Q: What does DFT (r2SCAN) give for the Fe<sub>3</sub>Co<sub>4</sub>Si (101) surface (space group I4/mmm) (outermost layer half a plane of Co, subsurface Si)?
A: The work function is 4.48 eV.

Q: What does DFT (r2SCAN) give for Sr<sub>2</sub>AgF<sub>8</sub> (space group Immm) (temp. 300 K)?
A: The cubic forces at classical thermal displacements percent of harmonic is 24, the four phonon percent of heat carrying phonons scattering is 13 and the tunnelling percent of conductivity is 22.

Q: What does DFT (r2SCAN) give for Sc<sub>6</sub>BS<sub>5</sub> (space group C2/m)?
A: The electrons per atom (filled shells, Sc 3d) is 1.9, the band centre from the Fermi level (filled shells, Sc 3d) is -3.43 eV, the electrons per atom (filled shells, B 2p) is 2.8, the band centre from the Fermi level (filled shells, B 2p) is -1.81 eV, the electrons per atom (filled shells, S 3p) is 4.8 and the band centre from the Fermi level (filled shells, S 3p) is -5.26 eV.

Task: estimate the DFT (r2SCAN) result for Pd<sub>3</sub>PtAu<sub>4</sub> (space group I4/mmm).
Answer: mean Bader charge (Pd) 0.09 e, mean Bader charge (Pt) -0.13 e and mean Bader charge (Au) -0.04 e

Q: What does r2SCAN+rVV10 give for the Nb<sub>2</sub>O<sub>5</sub>(110)–CuPd(110) interface (remark: this method failed a lab check: a work of adhesion's change between two substrates)?
A: The work of separation is 1.12 J/m², the work of adhesion (at most twice the metal's surface energy) is 1.12 J/m² and the contact angle is 115 degrees.

Q: What does rigid-ion Morse (force field) give for Sn<sub>3</sub>SiO<sub>8</sub> (space group R-3)?
A: The elastic constant C44 is 100.6 GPa, the Poisson's ratio (Hill average) is 0.304, the longitudinal speed of sound in a polycrystal is 7.593 km/s, the transverse speed of sound in a polycrystal is 4.027 km/s and the elastic Debye temperature is 616.2 K.

Q: What does SevenNet-l3i5 (machine-learned potential) give for Nb<sub>12</sub>MoW<sub>3</sub> (space group I4/mmm)?
A: The formation energy is -0.05 eV per atom.

Task: estimate the DFT (r2SCAN) result for Ni<sub>2</sub>SeS (space group P3m1).
Answer: magnetic moment 0.00 μB per atom